First-principles data

SnSrC (P4/nmm) (on the lattice of SrSnN) was studied in HSE12s, where its theoretical band gap equals 0.00 eV.